compound	symmetry	system	method	force from third-order IFCs as % of that from second-order IFCs at classical thermal displacements	four-phonon share of heat-carrying phonon scattering in per cent	percentage of lattice thermal conductivity from wave-like tunnelling
CoNiSi4	P4/mmm, no. 123	at a temperature of 300 K	r2SCAN meta-GGA	15	5	1